At the DFT (r2SCAN) level, Li2PbF6 in P-31m, No. 162 shows an energy cost of F2 loss of 3.36 eV per molecule and a first-step weight loss due to F2 release of 8.9 %.
According to r2SCAN+U, ZnCr2F12 in R-3, No. 148 has an energy cost of F2 loss of 0.96 eV per molecule and a first-step weight loss due to F2 release of 4.8 %.